Computed values

We ran r2SCAN+rVV10 on InCu$_3$Te$_4$ [P$\bar{4}$m2] and found that its mass density is 6.26 g/cc, its energy relative to the most stable decomposition products is 36 meV/atom, its E$_{coh}$ is 3.30 eV per atom and its electronic DOS g(E$_F$) is 0.44 per eV per atom. We ran r²SCAN on a (0001)-oriented surface of Fe$_2$Mn$_3$Si$_3$ [P6$_3$/mcm] (slab: large) and found that its r²SCAN adsorption energy of H is -0.75 eV. We ran r2SCAN+rVV10 on VN (100) on Ba$_3$P$_2$O$_8$ (0001) and found that its smallest cross-interface atomic separation is 2.94 Å and its interfacial dipole energy is 0.871 eV. We ran PBEsol on W2Mo4NbCrC8 [Cm] and found that its ΔH$_f$ is -0.18 eV per atom. We ran PBEsol on Al$_2$CuNi$_3$ [P4/mmm] and found that its N(E) within ~0.4 eV of E$_F$ is 0.477 states/eV per atom. When RbIn2NpI6 [R3] is calculated with r2SCAN+rVV10, the distance to the convex hull is 70 meV/atom, the E$_{coh}$ is 3.04 eV per atom, the mass density is 4.65 g/cc and the energy of formation including the spin-orbit interaction is -1.021 eV per atom. When Sn$_4$Si$_3$GeSe$_{12}$ [P1] is calculated with rVV10, the harmonic mean of the directional hole effective masses is 0.974 m_e, the G$_{VRH}$ is 14.13 GPa, the E$_{Hill}$ is 35.46 GPa, the highest phonon frequency at q = 0 for the cell used in the calculation is 434.0 cm^-1, the E$_{mix}$ (ref. SnGeSe$_3$ and SnSiSe$_3$, both P21/c) is 0.468 meV/atom and the Poisson's ratio (Voigt–Reuss–Hill average) is 0.255. We ran r²SCAN on BeNaSb [P6$_3$/mmc] and found that its 5s-projected electron count per Sb site in the occupied bands is 1.3, its normalized first moment of the occupied Sb 5s projected density of states about the VBM is -9.19 eV, its 5p-projected electron count per Sb site in the occupied bands is 3.8 and its normalized first moment of the occupied Sb 5p projected density of states about the VBM is -2.18 eV.